Compound, Space group, System, Theory, Remark, Result
RbNa2AgO2, Pnnm, -, r2SCAN shifted to the HSE06 gap, -, n(0) 1.84; ion-clamped dielectric constant 3.39; optical constant n at 589 nm 1.91; optical birefringence (λ → ∞) 0.084; Δn(589 nm) 0.093; V_d 16
TlGdSiS4, P21, -, r2SCAN+rVV10 shifted to the HSE06 gap, -, direct absorption onset at α = 1 μm⁻¹ 3.64 eV; calculated optical absorption onset relative to E_g 0.15 eV; direct absorption onset at α = 10 μm⁻¹ 4.16 eV; absorption coefficient at 589 nm from direct transitions 0.00 per μm; limiting efficiency of a 0.5-micrometre-thick solar cell based on the direct absorption spectrum 0.7 %
BaLaCu2Ge2, P4mm, -, DFT-LDA, doubtful: it includes the strain energy of another functional's geometry, formation energy from the elements -0.46 eV/atom
amorphous TeO2, -, "holes trapped by the film itself, mean over sites", HSE, this method missed its lab check; a learned potential made the glass; often inside a band, "+1 → +2 charge transition level above the valence band top, atoms fixed in the relaxed structure of charge state +1 -0.16 eV; +1 → +2 charge transition level below the conduction band bottom, atoms fixed in the relaxed structure of charge state +1 4.08 eV"
Y5SnS4, I4/m, -, r²SCAN, -, color coordinate L* 60; a* value -1; CIELAB yellow-blue coordinate b* -5; C* 5
Sn2AsSe, R-3m, -, r2SCAN+rVV10, -, selenium electric field gradient (V_zz) 0.84 ×10²¹ V/m²; selenium electric field gradient (EFG) asymmetry parameter 0.00
AgReO4, I41cd, -, MACE-MPA-0+D3(BJ) (machine-learned potential), -, G_Hill 8.39 GPa; aggregate Young's modulus Y (VRH) 23.15 GPa; C11 46.44 GPa; C12 16.58 GPa; C13 29.99 GPa; C33 49.92 GPa
Y2IrO6, P21/c, -, r²SCAN, -, stiffness coefficient c44 62.2 GPa; stiffness coefficient c55 38.5 GPa; stiffness coefficient c66 59.8 GPa; stiffness coefficient c15 -16.0 GPa; stiffness coefficient c25 3.8 GPa; stiffness coefficient c35 -11.3 GPa
MgAgCl3, R-3, -, LDA (VWN), doubtful, direction-averaged hole mass m_h (harmonic mean) 2.023 m₀
CuNiGe3O8, Cm, under biaxial strain of -2.25% in the (100) plane, HSE, -, cell volume per atom 10.0 A^3/atom
Cu3Zn, Imm2, -, r²SCAN, -, bare intraband plasma frequency ħω_p 8.25 eV; unscreened plasma energy (minimum over polarisation directions) 8.04 eV; lowest plasmon energy 12.84 eV; negative of the ratio of the real to the imaginary part of the permittivity at 633 nm 2.0; solar absorptance of an opaque sample 20 %; VLT (10 nm film) 34 %
osmium(0001) on a Ta-ended tantalum nitride (10−12) (tungsten carbide structure) substrate, -, -, r2SCAN+rVV10, -, interfacial work of separation 4.99 J/m^2; work of adhesion (limited to the metal's work of cohesion) 4.99 J/m^2; Young contact angle θ_Y 68 °; metal–substrate distance 1.79 Å
B6P, R-3m, "carbon dopant on a phosphorus site, under the most favorable growth conditions for the defect", r2SCAN with HSE06 band edges, -, formation energy in the 0 charge state with the Fermi level at the valence band maximum 2.01 eV; formation energy in the -1 charge state with the Fermi level at the valence band maximum 2.15 eV
SnGeSb4Te8, C2/m, "two-dimensional crystal, 2-layer stack", HSE06@PBE, -, E_vac − E_CBM 4.04 eV
gallium(010) on a potassium bromide (110) (rock salt type) substrate, -, -, r2SCAN+rVV10 with HSE06 band edges, -, electron injection barrier 2.44 eV
LiGdO2, Pnma, "(001) slab, 7.9 Å thick", HSE, -, magnetic moment 1.75 μB per atom
MgGa6Al5Nb3O24, Cm, -, "r2SCANh, of the electrons alone, at long wavelengths", -, refr. index 1.948; linear birefringence 0.308
Ca2Au4InGa3, P-4m2, -, r²SCAN, -, calcium electric field gradient (V_zz) 0.88 ×10²¹ V/m²; calcium electric field gradient (EFG) asymmetry parameter 0.10; Ca quadrupolar coupling magnitude 0.866 MHz; highest zero-field quadrupole resonance frequency of the Ca nuclei 0.185 MHz; indium electric field gradient (V_zz) -6.16 ×10²¹ V/m²; indium electric field gradient (EFG) asymmetry parameter 0.00
D019 Fe3Sn, -, -, r²SCAN, "metallic, and in good metals electrons carry most of the heat", carrier thermal conductivity LσT at 300 K calculated with PBEsol 35 W/(m·K); ratio of bulk modulus to shear modulus 2.24; longitudinal sound velocity 4.68 km/s; transverse sound velocity 2.47 km/s; average sound velocity 2.77 km/s; T_Debye 340 K; amorphous limit of the lattice thermal conductivity 0.91 W/(m·K)
Ti2AlN, P63/mmc, "H substituting for N, 1 in 8", r²SCAN, -, electronic DOS in a window of about ±0.4 eV centered on the Fermi energy 0.496 states/eV per atom
Si2CGe, I-42d, under biaxial strain of -0.75% in the (001) plane, DFT-LDA, -, calculated band gap E_g 0.49 eV
Rh2SnS3, P-3m1, -, r²SCAN, -, ħω_p 1.65 eV; rms Fermi velocity ⟨v_F²⟩^(1/2) 3.67 ×10⁵ m/s; resistivity–mean free path product (ρλ) 69.7 ×10⁻¹⁶ Ω m²; smallest principal plasma frequency 1.55 eV; largest principal plasma frequency 1.69 eV; resistivity × MFP along the best axis 66.3 ×10⁻¹⁶ Ω m²
RbLiNpSe3, Cmcm, -, r2SCAN+rVV10, -, electron DOS effective mass 5.3 m₀; effective density of states for electrons at T = 300 K 3.1e+20 cm⁻³; energy difference from the first conduction band to the next with the same spin 0.04 eV; hole effective mass m_h* 2.5 m₀; hole DOS effective mass 3.1 m₀; N_v at 300 K 1.4e+20 cm⁻³
Sc5IrPt2In2, P4/mbm, -, r²SCAN, -, cell volume per atom 20.5 A^3/atom